We ran PBEsol on Ni2TbSi2 in I4/mmm, no. 139 and found that its density of states within about 0.2 eV of the Fermi level is 1.768 states/eV per atom, its spin polarisation near the Fermi level is -66.16 % and its largest spin moment on one atom is 5.970 μB.

When tungsten phosphide (WP) in I4_1md, no. 109 is calculated with PBEsol, the density of states within about 0.2 eV of the Fermi level is 0.529 states/eV per atom, the mean Fermi velocity is 4.817 10⁵ m/s, the Drude plasma energy (mean over directions) is 5.079 eV, the Drude plasma energy (in the basal plane) is 4.933 eV, the Drude plasma energy (along c) is 5.360 eV and the resistivity times mean free path, ρλ (mean over directions) is 10.26 10⁻¹⁶ Ω m².

We ran PBEsol on PdCo2Fe4Mn in I4/mmm, no. 139 and found that its density of states within about 0.2 eV of the Fermi level is 0.848 states/eV per atom, its spin polarisation near the Fermi level is -31.83 %, its largest spin moment on one atom is 2.709 μB, its orbital moment of the most magnetic element is 0.056 μB, its shear modulus (Hill average) is 78.52 GPa and its Young's modulus (Hill average) is 208.4 GPa.

When the (100) surface of Y5AuSe4 in I4/m (18.1 Å film) is calculated with HSE06, the density of states within about 0.2 eV of the Fermi level is 0.356 states/eV per atom.

When Zn2InSb2 in I4/mmm (+2.4% biaxial strain in the (110) plane) is calculated with WC, the density of states within about 0.2 eV of the Fermi level is 0.343 states/eV per atom, the energy relative to the unstrained cell is 2.570 meV/atom and the mean in-plane stress, positive in tension is 0.882 GPa.

When Ir2HfSc in Cmmm, no. 65 is calculated with rev-vdW-DF2, the density of states within about 0.2 eV of the Fermi level is 0.475 states/eV per atom and the mean Fermi velocity is 5.569 10⁵ m/s.

When Fe4MnTi in F-43m, no. 216 (+2.25% shear strain between [001] and [110]) is calculated with r2SCAN (remark: doubtful), the density of states within about 0.2 eV of the Fermi level is 0.424 states/eV per atom, the spin polarisation near the Fermi level is 38.22 % and the largest spin moment on one atom is 3.598 μB.

When SnPtCoU2 in Pmc2_1, no. 26 is calculated with PBEsol+SOC (remark: doubtful), the density of states within about 0.2 eV of the Fermi level is 1.978 states/eV per atom, the largest spin moment on one atom is 1.243 μB and the largest orbital moment on one atom, in size is 1.479 μB.